Computed values

| Formula | Symmetry | Method | Direct absorption onset at α = 1 μm⁻¹ [eV] | Calculated absorption onset relative to the band gap [eV] | Direct absorption onset at α = 10 μm⁻¹ [eV] | α_dir(589 nm) [per μm] | Ideal solar cell efficiency for a 0.5 μm thick absorber with direct absorption only [%] |
|---|---|---|---|---|---|---|---|
| orthorhombic K₃SbN₃O₉F₃ | No. 36 | r2SCAN shifted to the HSE06 gap | 5.63 | 0.34 | 6.33 | 0.00 | 0.0 |
| CsFeBP3O11 | Pnma | r2SCAN+U shifted to the HSE06 gap | 4.20 | 0.05 | 4.39 | 0.00 | 0.0 |
| monoclinic C₄H₂CuN₂O₂ | No. 15 | r2SCAN+rVV10 shifted to the HSE06 gap | 3.78 | 0.01 | 3.78 | 0.00 | 0.3 |
| rhombohedral LaTl₂RbCl₆ | No. 146 | r2SCAN+rVV10 shifted to the HSE06 gap | 5.45 | 0.20 | 5.65 | 0.00 | 0.0 |
| tetragonal Ca₃Rb₄Br₁₀ | No. 139 | r2SCAN+rVV10 shifted to the HSE06 gap | 5.60 | 0.27 | 6.28 | 0.00 | 0.0 |
| tetragonal Mn₃Fr₄F₁₀ | No. 139 | r2SCAN+U shifted to the HSE06 gap | 6.49 | 1.34 | 7.48 | 0.00 | 0.0 |
| tetragonal YLaSb₂O₈ | No. 82 | r2SCAN shifted to the HSE06 gap | 4.47 | 0.01 | 5.03 | 0.00 | 0.0 |
| C12H8Ca2O6 | P21/c | r2SCAN+rVV10 shifted to the HSE06 gap | 3.48 | 0.02 | 3.50 | 0.00 | 1.3 |